Computed values

Compound  Space group  System  Theory  Result
CuMg2InS4  I-42m  at 600 K  r²SCAN  κ_lat 3.6 W m⁻¹ K⁻¹; lattice thermal conductivity κl in the absence of isotopic disorder 3.6 W m⁻¹ K⁻¹; lattice thermal conductivity at a grain size of 100 nm 2.3 W m⁻¹ K⁻¹; phonon thermal diffusivity 2.0 mm²/s; volumetric heat capacity at constant volume 1.83 MJ/(m³ K); heat-capacity-weighted anharmonic phonon linewidth as a percentage of frequency 5.6
Pt-Cu-Au compound Pt2Cu2Au3  P-1, No. 2  -  r²SCAN  ΔEf -0.03 eV per atom
iron hafnium antimonide Fe2HfSb  Fm-3m, No. 225  -  r²SCAN  partial DOS of Fe 3d states at EF per eV and Fe atom 0.41; partial DOS of Hf 5d states at EF per eV and Hf atom 0.11; partial DOS of Sb 5s states at EF per eV and Sb atom 0.009; partial DOS of Sb 5p states at EF per eV and Sb atom 0.088
titanium molybdenum silicide Ti2MoSi2  C2/m, No. 12  on the lattice of Ti2MoAl2  r²SCAN  near-Fermi-level density of states (DOS, window half-width ≈ 0.2 eV) 0.952 states/eV per atom; isotropically averaged Drude plasma energy 3.777 eV; product of resistivity and electron mean free path, averaged over directions 11.21 10⁻¹⁶ Ω m²
RbBaAsS4  P21/m  -  r2SCAN+SOC  spin-orbit-induced spin splitting in the valence band 0.00 meV; valence-band spin-splitting coefficient α 0.00 eV Å; CB spin splitting 0.00 meV; conduction band spin splitting parameter αc 0.00 eV Å
Sc3ZnN  Pm-3m  -  PET-MAD-S 1.6 (machine-learned potential)  K0 120 GPa
Cs2Fe2O(PO4)2  P-1, No. 2  -  r2SCAN+U  net magnetic moment μ 0.00 Bohr magnetons per atom
cesium thallium osmium oxide Cs2Tl3OsO6  C2/m, No. 12  -  r²SCAN  average volume of cesium atoms by Bader partitioning 32.1 Å^3; average volume of thallium atoms by Bader partitioning 29.2 Å^3; average volume of osmium atoms by Bader partitioning 9.8 Å^3; average volume of oxygen atoms by Bader partitioning 14.0 Å^3